DFT results

With CCSD(T) embedded in RPA+, we obtain for Mo migration by the interstitial mechanism in BAs (zinc-blende, charge 0) (remark: In r2SCAN the search met a form with two or more host atoms on other elements' sites, 2.7 eV under the path's top; r2SCAN's value in the smaller cell, where this and the later corrections are taken, differs from the larger cell's by 0.26 eV; The region's orbitals weren't clearly set apart from the rest in both structures, so the two regions may not be alike; this method missed its lab check) an E<sub>m</sub> (3D) of 3.64 eV.
Calculations on Li<sub>3</sub>Ni<sub>4</sub>O<sub>8</sub> (C2/m) with r2SCAN+U yield an energy above hull (E<sub>hull</sub>) of 18 meV atom⁻¹ and a mass per unit volume of 4.80 g/cm³.
With PBEsol, we obtain for Cu<sub>9</sub>In<sub>2</sub>Ge (P4/mmm) a minimum optical phonon frequency ω<sub>min</sub> at the Γ point (imaginary modes negative) of 71.77 cm⁻¹.
Calculations on Cs2MgTe2 (P42/mcm) with r2SCAN+rVV10 yield a G-modulus of 6 GPa and a modulus of elasticity in tension of 16 GPa.
With r2SCAN+rVV10 shifted to the HSE06 gap, we obtain for NaAgRe2O8 (C2/m) a zero-frequency electronic refractive index of 1.99, an optical permittivity ε<sub>opt</sub> of 3.98, an index of refraction at 589 nm of 2.05, a long-wavelength birefringence of 0.151, a birefringence at a wavelength of 589 nm of 0.183 and an Abbe number V<sub>d</sub> of 22.
Calculations on melt-quenched amorphous SiN:H (66.6 at.% Si, 33.2 at.% N and 0.2 at.% H, ρ = 2.9 g/cm³) with r2SCAN+rVV10 (remark: a learned potential made the glass; this method failed its lab check; its conductivities tend to be low) yield a thermal conductivity (Allen-Feldman, 300 K) of 0.959 W/(m·K) and a coefficient of thermal diffusivity at 300 K of 0.470 mm²/s.
With r2SCAN+rVV10, we obtain for Ba4SiTeI2 (P2/m) a number of electrons in occupied 5p states per Te atom of 5.4, a normalized first moment of the occupied Te 5p projected density of states about E<sub>F</sub> of -3.00 eV, a number of electrons in occupied 5p states per I atom of 5.7 and a normalized first moment of the occupied I 5p projected density of states about E<sub>F</sub> of -4.75 eV.
Calculations on SrCaCdAsP (Cmc2<sub>1</sub>) with r2SCAN + SOC yield a magnitude of the valence-band spin splitting of 12 meV, a spin-splitting coefficient α<sub>VB</sub> of 0.58 eV Å and a spin splitting Δ<sub>CB</sub> of 0.00 meV.